Simulation summary

[r2SCAN] SrPtSb (No. 194): cell volume per atom = 27.2 Å³/atom
[r2SCAN] CsMg₄As₃ (No. 123): harmonic average of the effective mass of holes over crystal directions = 1.023 m₀, G_VRH = 20.28 GPa, E_Hill = 49.66 GPa, C11 = 84.48 GPa, C12 = 13.68 GPa
[HSE06] HfZrO₄, F interstitial migration, ordered ferroelectric, singly negative (remark: this method missed its lab check): [0 0 1] migration barrier = 0.83 eV
[r2SCAN] LaAlO₃ (No. 2): lanthanum 5d occupation number per atom = 1.1, occupied La 5d band center relative to the valence band maximum = -2.09 eV, lanthanum 4f occupation number per atom = 0.2, occupied La 4f band center relative to the valence band maximum = -1.16 eV, aluminum 3p occupation number per atom = 0.7, occupied Al 3p band center relative to the valence band maximum = -2.71 eV
[r2SCAN] O3-type NaCrS₂, at 600 kelvin: intragranular κ_lat along the a axis (grain size 100 nm) = 4.8 W/(m·K), κ_L ∥ b (within one 100 nm grain) = 4.8 W/(m·K), c-axis κ_ph within one 100 nm crystallite = 1.5 W/(m·K)
[r2SCAN] MgHfCo₂ (No. 225): hafnium 5d occupation number per atom = 3.5, normalized first moment of the occupied Hf 5d projected density of states about E_F = -2.08 eV, cobalt 3d occupation number per atom = 7.9, normalized first moment of the occupied Co 3d projected density of states about E_F = -1.70 eV
[r2SCAN+rVV10 with HSE06 band edges] CuHg₂AlTe₄ (No. 31), La_Hg, in the growth limit that most favours this defect: formation energy in the +1 charge state with the Fermi level at the valence band maximum = 1.05 eV, formation energy in the -1 charge state with the Fermi level at the valence band maximum = 2.62 eV
[r2SCAN] CaRhAu (No. 74) (remark: metallic, and in good metals electrons carry most of the heat): bulk modulus divided by modulus of rigidity = 2.52, longitudinal elastic wave velocity (v_l) = 4.25 km s⁻¹, shear-wave speed c_s = 2.16 km s⁻¹, mean sound speed = 2.43 km s⁻¹, characteristic Debye temperature Θ = 270 K, minimal lattice thermal conductivity (k_min) = 0.67 W/(m·K)
[MACE-MPA-0 (machine-learned potential)] MnRh₂Ga (No. 225), uniaxially strained by -0.75% along [001]: minimum optical phonon frequency ω_min at the Γ point (imaginary modes negative) = 183.4 cm⁻¹
[HSE12+SOC] Ag₅Zn₄Al (No. 123): density of states N(E) averaged over approximately E_F ± 0.2 eV = 0.201 states/eV per atom
[PBE0] baddeleyite-type HfO₂, Sn_Hf-Sr_Hf pair (remark: some electrons of Sn_Hf–Sr_Hf(-4) may be the host's own): trap level E_t − E_v (2-/4-) = 5.34 eV
[MS2] orthorhombic perovskite ScAlO₃: K_0 = 226 GPa [experiment: bulk modulus 232 GPa (orthorhombic perovskite, 298 K)]
[r2SCAN+rVV10] a-(SnO₂)₀.₆₆(ZnO)₀.₂₇(HfO₂)₀.₀₇ (remark: a learned potential made the glass): dens. = 6.63 g/cm^3
[r2SCAN] CaLaNi₂Si₄ (No. 38): K_0 = 107 GPa
[r2SCAN+U] MgV₂O₄ (No. 15): average atomic basin volume of magnesium from Bader analysis = 4.4 Å^3, average atomic basin volume of vanadium from Bader analysis = 8.7 Å^3, average atomic basin volume of oxygen from Bader analysis = 13.1 Å^3
[SevenNet-0 (machine-learned potential)] NiIn₂ (No. 123): cell volume per atom = 20.0 Å³/atom
[HSE06] IrPS (No. 198), under uniaxial strain of +3.6% in the [001] direction, other dimensions fixed: calculated energy gap = 2.74 eV
[r2SCAN] Ta₂Rh₃Pd₃ (No. 47): maximum ρλ over the transport axes = 26.4 ×10⁻¹⁶ Ω m²
[r2SCAN+rVV10] C₁₄H₈S₂ (No. 14): C46 = 0.8 GPa
[r2SCAN+rVV10 with HSE06 band edges] AgInSeS (No. 9), Va_Se, in the growth limit that most favours this defect: ΔH_f (E_F = E_VBM + E_g/2) = 1.72 eV
[r2SCAN] Ti₂Ag (No. 139), uniaxially strained by -1% along [100]: minimum optical phonon frequency ω_min at the Γ point (imaginary modes negative) = 128.1 cm⁻¹
[r2SCAN] Pd₄₀Cu₂₀Ni₂₀P₂₀ metallic glass (at.%) (remark: a learned potential made the glass; this method failed its lab check): sum of electronic and vibrational thermal conductivities at 300 K = 5.59 W/(m·K), electronic thermal conductivity at 300 K = 4.98 W/(m·K), vibrational contribution to the thermal conductivity at 300 K = 0.61 W/(m·K)
[r2SCAN] Rh₆AuGa₅ (No. 65): gallium 4p occupation number per atom = 2.0, normalized first moment of the occupied Ga 4p projected density of states about E_F = -4.45 eV
[r2SCAN] Mg6Sn5Bi (Immm): D(E_F) = 0.40 per eV per atom